DFT results

TlCaSbI6 [P312] by r2SCAN+rVV10 => occupation n_6s per Tl atom 2.0, centre of gravity of the occupied Tl 6s states with respect to the top of the valence band -4.13 eV, occupation n_6p per Tl atom 1.0, occupation n_5s per Sb atom 2.0, centre of gravity of the occupied Sb 5s states with respect to the top of the valence band -8.26 eV, occupation n_5p per Sb atom 2.4
RbMgMnCl5 [C2/c] by r2SCAN+U+rVV10 => occupation n_4p per Rb atom 6.0, centre of gravity of the occupied Rb 4p states with respect to the top of the valence band -8.57 eV, occupation n_3d per Mn atom 5.2, centre of gravity of the occupied Mn 3d states with respect to the top of the valence band -2.29 eV, occupation n_3p per Cl atom 5.7, centre of gravity of the occupied Cl 3p states with respect to the top of the valence band -1.68 eV
CdSb2S3Br2 [C2/m] by r2SCAN+rVV10 => occupation n_4d per Cd atom 10, centre of gravity of the occupied Cd 4d states with respect to the top of the valence band -7.86 eV, occupation n_5s per Sb atom 1.9, centre of gravity of the occupied Sb 5s states with respect to the top of the valence band -7.93 eV, occupation n_5p per Sb atom 2.4, occupation n_3p per S atom 4.6
La2CoGaSn [P4/mmm] by r2SCAN => occupation n_4s per Ga atom 1.3, mean energy of the filled gallium 4s states measured from the Fermi level -6.24 eV, occupation n_4p per Ga atom 2.0, mean energy of the filled gallium 4p states measured from the Fermi level -2.19 eV, occupation n_5s per Sn atom 1.4, mean energy of the filled tin 5s states measured from the Fermi level -6.69 eV
Zr8Cu3Ag [P4/mmm] by r2SCAN => occupation n_4d per Zr atom 3.1, mean energy of the filled zirconium 4d states measured from the Fermi level -1.67 eV, occupation n_3d per Cu atom 9.7, mean energy of the filled copper 3d states measured from the Fermi level -3.48 eV, occupation n_4d per Ag atom 9.7, mean energy of the filled silver 4d states measured from the Fermi level -5.46 eV
C20H34N4O4S2 [P-1] by r2SCAN+rVV10 => occupation n_2p per C atom 2.8, centre of gravity of the occupied C 2p states with respect to the top of the valence band -5.31 eV, occupation n_1s per H atom 0.7, centre of gravity of the occupied H 1s states with respect to the top of the valence band -5.76 eV, occupation n_2p per O atom 4.7, centre of gravity of the occupied O 2p states with respect to the top of the valence band -4.62 eV
La6Ge2AsS3 [C2/m] by r2SCAN+rVV10 => occupation n_5d per La atom 1.9, occupation n_4f per La atom 0.2, mean energy of the filled lanthanum 4f states measured from the Fermi level -1.95 eV, occupation n_4s per Ge atom 1.3, mean energy of the filled germanium 4s states measured from the Fermi level -7.43 eV, occupation n_4p per Ge atom 3.0
CdC7H2O6·3H2O [P1] by r2SCAN => occupation n_2p per O atom 4.8, centre of gravity of the occupied O 2p states with respect to the top of the valence band -3.29 eV
C22H16Cd2N6O8 [P-1] by r2SCAN+rVV10 => occupation n_4d per Cd atom 10, centre of gravity of the occupied Cd 4d states with respect to the top of the valence band -7.43 eV, occupation n_2p per C atom 2.4, centre of gravity of the occupied C 2p states with respect to the top of the valence band -5.93 eV, occupation n_2p per O atom 4.7, centre of gravity of the occupied O 2p states with respect to the top of the valence band -4.17 eV
CaY2Al [P4/mmm] by r2SCAN => occupation n_4d per Y atom 2.1, mean energy of the filled yttrium 4d states measured from the Fermi level -1.28 eV, occupation n_3p per Al atom 2.3, mean energy of the filled aluminum 3p states measured from the Fermi level -1.95 eV
DyFeGe2O7 [C2/m] by r2SCAN+U => occupation n_4p per Ge atom 0.9, centre of gravity of the occupied Ge 4p states with respect to the top of the valence band -4.13 eV, occupation n_2p per O atom 5.0, centre of gravity of the occupied O 2p states with respect to the top of the valence band -2.45 eV
Sc8RhGa2 [C2/m] by r2SCAN => occupation n_3d per Sc atom 1.8, mean energy of the filled scandium 3d states measured from the Fermi level -1.40 eV, occupation n_4d per Rh atom 8.4, mean energy of the filled rhodium 4d states measured from the Fermi level -3.07 eV, occupation n_4s per Ga atom 1.3, mean energy of the filled gallium 4s states measured from the Fermi level -6.63 eV
Ba7SnBi2O2 [I4/mmm] by r2SCAN+rVV10 => occupation n_6s per Bi atom 1.8, centre of gravity of the occupied Bi 6s states with respect to the top of the valence band -10.21 eV, occupation n_6p per Bi atom 4.8, centre of gravity of the occupied Bi 6p states with respect to the top of the valence band -1.74 eV, occupation n_2p per O atom 5.3, centre of gravity of the occupied O 2p states with respect to the top of the valence band -3.71 eV
O1-lithium titanium disulfide by r2SCAN => occupation n_3d per Ti atom 2.7, mean energy of the filled titanium 3d states measured from the Fermi level -3.16 eV, occupation n_3p per S atom 4.9, mean energy of the filled sulfur 3p states measured from the Fermi level -4.17 eV
BaSrZnGa [F-43m] by r2SCAN => occupation n_5p per Ba atom 6.0, mean energy of the filled barium 5p states measured from the Fermi level -13.67 eV, occupation n_3d per Zn atom 10, mean energy of the filled zinc 3d states measured from the Fermi level -7.22 eV, occupation n_4s per Ga atom 1.7, mean energy of the filled gallium 4s states measured from the Fermi level -5.52 eV
Pd2Au8Zn [C2/m] by r2SCAN => occupation n_4d per Pd atom 9.5, mean energy of the filled palladium 4d states measured from the Fermi level -2.24 eV, occupation n_5d per Au atom 9.8, mean energy of the filled gold 5d states measured from the Fermi level -4.43 eV, occupation n_3d per Zn atom 10, mean energy of the filled zinc 3d states measured from the Fermi level -7.79 eV
HfTiAl2 [P4/mmm] by r2SCAN => occupation n_5d per Hf atom 3.2, mean energy of the filled hafnium 5d states measured from the Fermi level -2.02 eV, occupation n_3d per Ti atom 3.0, mean energy of the filled titanium 3d states measured from the Fermi level -1.32 eV, occupation n_3p per Al atom 2.3, mean energy of the filled aluminum 3p states measured from the Fermi level -2.95 eV
CsLaHgS3 [Cmcm] by r2SCAN+rVV10 => occupation n_5p per Cs atom 6.0, centre of gravity of the occupied Cs 5p states with respect to the top of the valence band -7.43 eV, occupation n_5d per La atom 1.8, occupation n_4f per La atom 0.2, centre of gravity of the occupied La 4f states with respect to the top of the valence band -0.72 eV, occupation n_5d per Hg atom 9.9
TiIrAl [P63/mmc] by r2SCAN => occupation n_3d per Ti atom 2.8, mean energy of the filled titanium 3d states measured from the Fermi level -2.18 eV, occupation n_5d per Ir atom 8.2, mean energy of the filled iridium 5d states measured from the Fermi level -3.20 eV, occupation n_3p per Al atom 2.3, mean energy of the filled aluminum 3p states measured from the Fermi level -3.70 eV
Sr2Pt3Si5 [Ibam] by r2SCAN => occupation n_5d per Pt atom 9.0, mean energy of the filled platinum 5d states measured from the Fermi level -4.27 eV, occupation n_3p per Si atom 3.0, mean energy of the filled silicon 3p states measured from the Fermi level -3.81 eV
CuHfF6 [C2/m] by r2SCAN+U => occupation n_3d per Cu atom 9.0, centre of gravity of the occupied Cu 3d states with respect to the top of the valence band -2.77 eV, occupation n_5d per Hf atom 1.4, centre of gravity of the occupied Hf 5d states with respect to the top of the valence band -3.76 eV, occupation n_2p per F atom 5.6, centre of gravity of the occupied F 2p states with respect to the top of the valence band -2.91 eV
MgMnPd14 [P4/mmm] by r2SCAN => occupation n_3d per Mn atom 5.4, mean energy of the filled manganese 3d states measured from the Fermi level -2.88 eV, occupation n_4d per Pd atom 9.3, mean energy of the filled palladium 4d states measured from the Fermi level -2.56 eV
Ba2AuBi [Fm-3m] by r2SCAN+rVV10 => occupation n_6p per Bi atom 4.8, centre of gravity of the occupied Bi 6p states with respect to the top of the valence band -1.14 eV
BaCaBe2(BO3)2F2 [P-3c1] by r2SCAN => occupation n_5p per Ba atom 5.9, centre of gravity of the occupied Ba 5p states with respect to the top of the valence band -10.00 eV, occupation n_2p per B atom 1.1, centre of gravity of the occupied B 2p states with respect to the top of the valence band -3.96 eV, occupation n_2p per O atom 5.0, centre of gravity of the occupied O 2p states with respect to the top of the valence band -2.27 eV
Bi3AsO7 [P-1] by r2SCAN => occupation n_6s per Bi atom 1.8, centre of gravity of the occupied Bi 6s states with respect to the top of the valence band -8.38 eV, occupation n_6p per Bi atom 1.4, centre of gravity of the occupied Bi 6p states with respect to the top of the valence band -3.92 eV, occupation n_4s per As atom 0.7, centre of gravity of the occupied As 4s states with respect to the top of the valence band -9.87 eV
Cu3ZnFe4O12 [Im-3] by r2SCAN+U => occupation n_2p per O atom 5.1, mean energy of the filled oxygen 2p states measured from the Fermi level -3.38 eV
C22H28CoN2O10 [P-1] by r2SCAN+rVV10 => occupation n_2p per C atom 2.6, centre of gravity of the occupied C 2p states with respect to the top of the valence band -5.79 eV, occupation n_2p per O atom 4.8, centre of gravity of the occupied O 2p states with respect to the top of the valence band -4.96 eV
Ba2Pd5Ge4 [Cmce] by r2SCAN => occupation n_5p per Ba atom 6.0, mean energy of the filled barium 5p states measured from the Fermi level -13.90 eV, occupation n_4d per Pd atom 9.3, mean energy of the filled palladium 4d states measured from the Fermi level -3.43 eV, occupation n_4s per Ge atom 1.5, mean energy of the filled germanium 4s states measured from the Fermi level -8.86 eV
Cs2Sn(NH2)6 [P-3] by r2SCAN+rVV10 => occupation n_5p per Cs atom 5.9, centre of gravity of the occupied Cs 5p states with respect to the top of the valence band -7.41 eV, occupation n_5s per Sn atom 0.9, centre of gravity of the occupied Sn 5s states with respect to the top of the valence band -7.30 eV, occupation n_5p per Sn atom 1.3, centre of gravity of the occupied Sn 5p states with respect to the top of the valence band -3.53 eV
RbBe2B2O4(BO3) [Pmn21] by r2SCAN => occupation n_4p per Rb atom 6.0, centre of gravity of the occupied Rb 4p states with respect to the top of the valence band -8.38 eV, occupation n_2p per B atom 1.1, centre of gravity of the occupied B 2p states with respect to the top of the valence band -4.59 eV, occupation n_2p per O atom 5.0, centre of gravity of the occupied O 2p states with respect to the top of the valence band -2.86 eV
BaIr2As2 [C2/c] by r2SCAN => occupation n_4p per As atom 3.7, mean energy of the filled arsenic 4p states measured from the Fermi level -4.60 eV
TaFeCoSn [F-43m] by r2SCAN => occupation n_5d per Ta atom 4.1, mean energy of the filled tantalum 5d states measured from the Fermi level -2.91 eV, occupation n_3d per Fe atom 7.0, mean energy of the filled iron 3d states measured from the Fermi level -1.66 eV, occupation n_3d per Co atom 7.9, mean energy of the filled cobalt 3d states measured from the Fermi level -2.11 eV